Computed values

crystal	symmetry	method	remark	result
Y3ScO6	R-3	r2SCAN+rVV10	-	mass density 4.84 g/cm³; energy relative to competing phases -5 meV atom⁻¹; E_coh 7.36 eV atom⁻¹
NiSiB2O6	C2/c	r2SCAN+U	-	mass density 4.30 g/cm³; energy relative to competing phases 157 meV atom⁻¹
TaWS4	Pm	r2SCAN+rVV10	-	mass density 7.31 g/cm³; energy relative to competing phases 11 meV atom⁻¹; E_coh 5.89 eV atom⁻¹; DOS at EF 0.33 per eV per atom
Sr2CoSe4	Pc	r²SCAN	-	mass density 5.18 g/cm³; energy relative to competing phases 208 meV atom⁻¹; E_coh 3.93 eV atom⁻¹; DOS at EF 0.27 per eV per atom
ZrTi2Mo	P4/mmm	r²SCAN	elastically unstable	mass density 6.50 g/cm³
Zr7Ti2O9	P-62m	r2SCAN+U	-	mass density 6.56 g/cm³; DOS at EF 0.04 per eV per atom
Sc3HfN4	Cmmm	r²SCAN	-	mass density 6.73 g/cm³; energy relative to competing phases -4 meV atom⁻¹; E_coh 6.88 eV atom⁻¹; DOS at EF 0.15 per eV per atom
ScSiO3	P-31m	r²SCAN	-	mass density 3.10 g/cm³; energy relative to competing phases 165 meV atom⁻¹; E_coh 6.60 eV atom⁻¹